Computed values

PBEsol+DMFT run on Cu2NiGeS4 (Fmm2, #42) finished: γ = 27.264 mJ/(mol K²)
PBEsol+DMFT run on YRu2Hg3 intermetallic (P6/mmm, #191) finished: γ = 35.076 mJ/(mol K²)
PBEsol+DMFT run on Nb2AlC MAX phase (P63/mmc), +3.6% uniaxial strain along [11-20], other dimensions held finished: γ = 4.540 mJ/(mol K²) [experiment: unstrained Nb2AlC (MAX phase, P63/mmc): Sommerfeld coefficient 6 mJ/(mol K²) (low-temperature heat capacity)]
PBEsol+DMFT run on V4WIr5 intermetallic (P4/mmm, #123) finished: γ = 28.34 mJ/(mol K²)
PBEsol+DMFT run on Sc4PtNi2Ga (R-3m) finished: γ = 13.432 mJ/(mol K²)
PBEsol+DMFT run on Sc2MoGa5 intermetallic (I4mm, #107) finished: γ = 9.616 mJ/(mol K²)
PBEsol+DMFT run on titanium selenide Ti3Se (I-4, #82), (100) face, 10.1 Å film finished: γ = 13.604 mJ/(mol K²)
PBEsol+DMFT run on Sc2Co (I4/mcm) finished: γ = 9.348 mJ/(mol K²)
PBEsol+DMFT run on Ta2RhAl3 intermetallic (P63/mmc, #194) finished: γ = 10.290 mJ/(mol K²)
PBEsol+DMFT run on MnNi3S4 (P-43m), -2.25% biaxial strain in the (110) plane finished: γ = 10.536 mJ/(mol K²)
PBEsol+DMFT run on W3Mo4 intermetallic (Fmm2, #42), +0.8% uniaxial strain along [001] finished: γ = 9.730 mJ/(mol K²)
PBEsol+DMFT run on yttrium ruthenium antimonide Y3Ru4Sb (R-3m, #166) finished: γ = 10.720 mJ/(mol K²)